Calculated properties

PBE+D3(BJ) predicts that HfS₂ (P6₃mc) has a unit cell volume of 131.2 Å³ and a number of atoms in the cell of 6.